First-principles data

Crystal	Space group	System	Method	Remark	Result	observed
LiLuAg2P2	P-3m1	-	MACE-MPA-0 (machine-learned potential)	-	G_VRH 37.88 GPa; Young's modulus E in the Hill approximation 99.97 GPa; C11 160.9 GPa; C12 76.46 GPa; C13 52.31 GPa; C33 151.2 GPa	-
In5GaAs4Sb2	Pmm2	-	PET-MAD-S 1.6 (machine-learned potential)	-	G_VRH 25.08 GPa; Young's modulus E in the Hill approximation 64.76 GPa; isotropic Poisson ratio (VRH) 0.291; theoretical Vickers hardness (Hv, empirical model) 3.787 GPa; longitudinal sound velocity vl (polycrystalline) 3.909 km/s; transverse elastic wave velocity in the polycrystal 2.122 km/s	-
InGaF6	R-3	-	LDA	-	G_VRH 33.38 GPa; Young's modulus E in the Hill approximation 82.04 GPa; frequency of the highest optical mode at Γ in the computed cell 644.5 cm-1; alloy formation enthalpy from the R-3c parent compounds GaF3 and InF3 -5.949 meV per atom; transverse elastic wave velocity in the polycrystal 2.528 km/s; ΘD (elastic) 365.5 K	-
IrRhCo8	P2/m	1 + 1 superlattice	PET-OMat-S (machine-learned potential)	-	G_VRH 91.98 GPa; Young's modulus E in the Hill approximation 232.4 GPa; isotropic Poisson ratio (VRH) 0.264; longitudinal sound velocity vl (polycrystalline) 5.129 km/s; transverse elastic wave velocity in the polycrystal 2.907 km/s; ΘD (elastic) 424.0 K	-
C3H9IPb	P2_1/m	-	rVV10	-	G_VRH 4.69 GPa; Young's modulus E in the Hill approximation 12.14 GPa; isotropic Poisson ratio (VRH) 0.295	-
PtIn2	Fm-3m	-	SevenNet-l3i5 (machine-learned potential)	-	G_VRH 18.19 GPa; Young's modulus E in the Hill approximation 51.13 GPa; C11 115.2 GPa; C12 77.67 GPa; C44 17.81 GPa; isotropic Poisson ratio (VRH) 0.406	-
Cr5MnRh6	Cmmm	-	SevenNet-l3i5 (machine-learned potential)	not the ground state	G_VRH 76.29 GPa; Young's modulus E in the Hill approximation 201.3 GPa; isotropic Poisson ratio (VRH) 0.320; longitudinal sound velocity vl (polycrystalline) 5.452 km/s; transverse elastic wave velocity in the polycrystal 2.807 km/s; ΘD (elastic) 394.7 K	-
galena (PbS)	Fm-3m	-	LDA	-	G_VRH 35.37 GPa; Young's modulus E in the Hill approximation 89.86 GPa; C11 163.9 GPa; C12 15.93 GPa; C44 20.50 GPa; isotropic Poisson ratio (VRH) 0.271	shear modulus 31.9 GPa (galena, single crystal, 298 K), Young's modulus 70.4 GPa (ultrasonic pulse echo), C11 127 GPa (rock salt, 300 K), C12 29.8 GPa (300 K), C44 24.8 GPa (galena, single crystal, 298 K), Poisson's ratio 0.28 (galena, isotropic mean value for mineral)
SrMnNiGe2	F222	F222 order	PET-OMat-S (machine-learned potential)	-	G_VRH 35.17 GPa; Young's modulus E in the Hill approximation 83.10 GPa; frequency of the highest optical mode at Γ in the computed cell 251.5 cm-1; ΔE relative to the I-4m2 configuration 18.00 meV per atom; isotropic Poisson ratio (VRH) 0.181; longitudinal sound velocity vl (polycrystalline) 3.826 km/s	-
KMgZn3Bi3	R3m	-	PET-OMat-S (machine-learned potential)	-	G_VRH 9.55 GPa; Young's modulus E in the Hill approximation 25.04 GPa; frequency of the highest optical mode at Γ in the computed cell 241.1 cm-1; isotropic Poisson ratio (VRH) 0.311; longitudinal sound velocity vl (polycrystalline) 2.410 km/s; transverse elastic wave velocity in the polycrystal 1.263 km/s	-
ordered BeCd0.5Zn1.5Te3	P3m1	-	PET-OMat-S (machine-learned potential)	-	G_VRH 20.48 GPa; Young's modulus E in the Hill approximation 53.17 GPa; C11 73.13 GPa; C12 28.39 GPa; C13 25.62 GPa; C33 91.11 GPa	-
Ba2PdPtTe2	Pc	-	r²SCAN	-	G_VRH 24.91 GPa; Young's modulus E in the Hill approximation 65.69 GPa; frequency of the highest optical mode at Γ in the computed cell 161.2 cm-1; alloy formation enthalpy from the I41md parent compounds BaPdTe and BaPtTe 1.346 meV per atom; isotropic Poisson ratio (VRH) 0.318; longitudinal sound velocity vl (polycrystalline) 3.454 km/s	-
Pd2P	Fm-3m	-	PET-OMat-S (machine-learned potential)	-	G_VRH 23.62 GPa; Young's modulus E in the Hill approximation 67.39 GPa; C11 167.3 GPa; C12 145.4 GPa; C44 39.28 GPa; isotropic Poisson ratio (VRH) 0.426	-
TaNb2C3	P-62c	-	PET-OMAD-S (machine-learned potential)	-	G_VRH 118.4 GPa; Young's modulus E in the Hill approximation 309.5 GPa; frequency of the highest optical mode at Γ in the computed cell 765.0 cm-1; isotropic Poisson ratio (VRH) 0.307; longitudinal sound velocity vl (polycrystalline) 6.759 km/s; transverse elastic wave velocity in the polycrystal 3.564 km/s	-
CsZnAs	P6_3/mmc	-	PET-OMAD-S (machine-learned potential)	-	G_VRH 22.88 GPa; Young's modulus E in the Hill approximation 55.52 GPa; C11 85.62 GPa; C12 25.34 GPa; C13 9.15 GPa; C33 48.59 GPa	-
Sc4Y3N7	R3m	-	PET-OMat-S (machine-learned potential)	-	G_VRH 130.2 GPa; Young's modulus E in the Hill approximation 312.4 GPa; C11 346.4 GPa; C12 92.23 GPa; C13 79.26 GPa; C33 364.6 GPa	-